Formula & Space group & Method & Electron mass parallel to the a-axis [m_e] & Effective electron mass in the b direction [m_e] \\
\hline
Rb3Pa2UAs6 & C2/m & r2SCAN+rVV10 & 11 & 11 \\